| Crystal | Symmetry | Method | Result |
|---|---|---|---|
| PdPt2Cu | Imma, #74 | r²SCAN | interband ε2 (3 eV) 9.2; interband ε2 (5 eV) 4.7 |
| MgRh2Al10 | Cmcm, #63 | r²SCAN | interband ε2 (3 eV) 20; interband ε2 (5 eV) 8.0 |
| La3N2Br | P63/mmc | r²SCAN | interband ε2 (0.5 eV) 19; interband ε2 (0.75 eV) 19; interband ε2 (1 eV) 18; interband ε2 (1.25 eV) 16; interband ε2 (1.5 eV) 7.8; interband ε2 (2 eV) 2.1 |
| PdCuGa5 | C2/c, #15 | r²SCAN | interband ε2 (3 eV) 15; interband ε2 (5 eV) 6.0 |
| Cu4InGa | C2/m, #12 | r²SCAN | interband ε2 (3 eV) 13; interband ε2 (5 eV) 6.1 |
| Y3MgAu2 | P4/mmm | r²SCAN | interband ε2 (0.5 eV) 62; interband ε2 (0.75 eV) 43; interband ε2 (1 eV) 25; interband ε2 (1.25 eV) 18; interband ε2 (1.5 eV) 17; interband ε2 (2 eV) 10 |
| FePd6Ga | P4/mmm, #123 | r²SCAN | interband ε2 (0.5 eV) 62; interband ε2 (0.75 eV) 60; interband ε2 (1 eV) 46; interband ε2 (1.25 eV) 36; interband ε2 (1.5 eV) 38; interband ε2 (2 eV) 28 |
| Co2NiGa8 | Cmmm, #65 | r²SCAN | interband ε2 (0.5 eV) 84; interband ε2 (0.75 eV) 62; interband ε2 (1 eV) 38; interband ε2 (1.25 eV) 22; interband ε2 (1.5 eV) 19; interband ε2 (2 eV) 14 |
| MgHfPd6 | P4/mmm | r²SCAN | interband ε2 (3 eV) 13; interband ε2 (5 eV) 7.7 |
| LaRuPd2Al4 | R-3m | r²SCAN | interband ε2 (3 eV) 9.7; interband ε2 (5 eV) 8.2 |
| Y2Pd2Sn | Immm, #71 | r²SCAN | interband ε2 (0.5 eV) 29; interband ε2 (0.75 eV) 33; interband ε2 (1 eV) 29; interband ε2 (1.25 eV) 29; interband ε2 (1.5 eV) 32; interband ε2 (2 eV) 15 |
| La2Pd3Zn2 | C2/m, #12 | r²SCAN | interband ε2 (3 eV) 13; interband ε2 (5 eV) 6.8 |
| Ca3CuIn3Ge2 | P-62m | r²SCAN | interband ε2 (3 eV) 14; interband ε2 (5 eV) 5.0 |
| Ag2Se | P212121, #19 | r²SCAN | interband ε2 (3 eV) 14; interband ε2 (5 eV) 8.6 |
| SrNbNiAs2 | I-4m2 | r²SCAN | interband ε2 (3 eV) 9.5; interband ε2 (5 eV) 9.9 |
| AgZn2Al | Pmm2, #25 | r²SCAN | interband ε2 (0.5 eV) 81; interband ε2 (0.75 eV) 77; interband ε2 (1 eV) 72; interband ε2 (1.25 eV) 56; interband ε2 (1.5 eV) 49; interband ε2 (2 eV) 32 |
| ScNiPtZn | I-4m2, #119 | r²SCAN | interband ε2 (3 eV) 13; interband ε2 (5 eV) 11 |
| LaAu4Al | Cmmm, #65 | r²SCAN | interband ε2 (3 eV) 7.3; interband ε2 (5 eV) 7.3 |
| Hf5NbC5 | C2/m, #12 | r²SCAN | interband ε2 (0.5 eV) 39; interband ε2 (0.75 eV) 26; interband ε2 (1 eV) 19; interband ε2 (1.25 eV) 18; interband ε2 (1.5 eV) 17; interband ε2 (2 eV) 17 |
| AgAu2Al2 | P4/mbm, #127 | r²SCAN | interband ε2 (0.5 eV) 53; interband ε2 (0.75 eV) 48; interband ε2 (1 eV) 51; interband ε2 (1.25 eV) 49; interband ε2 (1.5 eV) 43; interband ε2 (2 eV) 19 |
| Sc5MgPd6 | Immm, #71 | r²SCAN | interband ε2 (0.5 eV) 74; interband ε2 (0.75 eV) 33; interband ε2 (1 eV) 15; interband ε2 (1.25 eV) 8.5; interband ε2 (1.5 eV) 5.8; interband ε2 (2 eV) 4.7 |
| Zr3Ni2PtAl3 | P-62m | r²SCAN | interband ε2 (0.5 eV) 59; interband ε2 (0.75 eV) 44; interband ε2 (1 eV) 28; interband ε2 (1.25 eV) 29; interband ε2 (1.5 eV) 29; interband ε2 (2 eV) 22 |
| Ca8PdIn2 | C2/m, #12 | r²SCAN | interband ε2 (0.5 eV) 45; interband ε2 (0.75 eV) 36; interband ε2 (1 eV) 35; interband ε2 (1.25 eV) 25; interband ε2 (1.5 eV) 19; interband ε2 (2 eV) 11 |
| Y2Pd3Cu2 | C2/m, #12 | r²SCAN | interband ε2 (0.5 eV) 83; interband ε2 (0.75 eV) 60; interband ε2 (1 eV) 42; interband ε2 (1.25 eV) 31; interband ε2 (1.5 eV) 20; interband ε2 (2 eV) 13 |
| ScAgGa2 | Cmcm | r²SCAN | interband ε2 (0.5 eV) 36; interband ε2 (0.75 eV) 38; interband ε2 (1 eV) 27; interband ε2 (1.25 eV) 27; interband ε2 (1.5 eV) 30; interband ε2 (2 eV) 23 |
| Th2AsI2 | P-3m1, #164 | r²SCAN+rVV10 | interband ε2 (0.5 eV) 18; interband ε2 (0.75 eV) 6.5; interband ε2 (1 eV) 4.7; interband ε2 (1.25 eV) 6.9; interband ε2 (1.5 eV) 9.4; interband ε2 (2 eV) 8.5 |
| Cu3Au4Al | I4/mmm, #139 | r²SCAN | interband ε2 (0.5 eV) 65; interband ε2 (0.75 eV) 29; interband ε2 (1 eV) 10; interband ε2 (1.25 eV) 5.1; interband ε2 (1.5 eV) 3.0; interband ε2 (2 eV) 3.3 |
| Pt2Cu5B | Pbam, #55 | r²SCAN | interband ε2 (3 eV) 9.4; interband ε2 (5 eV) 6.0 |
| Y2AgSi3 | Imm2 | r²SCAN | interband ε2 (3 eV) 15; interband ε2 (5 eV) 8.8 |
| Hf2ZrPt | P4/mmm | r²SCAN | interband ε2 (3 eV) 12; interband ε2 (5 eV) 12 |
| LaRh3BP | Cmcm | r²SCAN | interband ε2 (3 eV) 14; interband ε2 (5 eV) 9.0 |
| SrHgAl | Imm2, #44 | r²SCAN | interband ε2 (3 eV) 12; interband ε2 (5 eV) 3.5 |